First-principles data

According to r2SCAN, β-tungsten oxide (W10O29) has a computed band-gap energy (incl. SOC) of 0.00 eV.
At the r2SCAN with HSE06 band edges level, substitutional iron on the titanium site (Fe_Ti) in rutile titanium dioxide (remark: further charges may be stable) shows a N_unpaired (q = +1) of 3, a N_unpaired (q = 0) of 4, a N_unpaired (q = -1) of 5 and a N_unpaired (q = -2) of 4.
According to rVV10, rhombohedral AsAt3 (space group R-3, No. 148) (external pressure of 3 GPa) has a min. optical phonon freq. at Γ (imag. as negative) of 36.83 cm⁻¹.
At the r2SCAN level, a neutral titanium vacancy (V_Ti) in r-TiAl2 (Ti-rich conditions) shows a formation energy E_f of 2.24 eV.
At the HSE06 level, trigonal Ti3C2N (space group P-3m1, No. 164) (+2.4% uniaxial strain parallel to [1-100]) shows an atomic volume of 9.9 Å³/atom.
At the r2SCAN level, orthorhombic Sc3Zn11 (space group Immm, No. 71) shows a shear elastic modulus of 37.3 GPa, a Young's modulus E of 98.6 GPa, a Poisson's ratio σ of 0.32, a theoretical density of 6.33 g/cm3, a bulk modulus (K) of 91.9 GPa and a universal elastic anisotropy index of 2.6.
At the PBEsol level, a (001)-oriented film of LaRuSn (roughly 10 angstroms thick, using the ordered phase's crystallographic axes, outermost lanthanum atoms replaced by yttrium) shows a computed bandgap of 0.00 eV.
According to r2SCAN + spin-orbit coupling, holes in ZnSb2F8 (space group C2/m) has a (S²σ/τ)_max at T = 300 K of 25 ×10¹⁰ W/(m K² s), a (S²σ/τ)_max at T = 600 K of 36 ×10¹⁰ W/(m K² s) and a (S²σ/τ)_max at T = 900 K of 40 ×10¹⁰ W/(m K² s).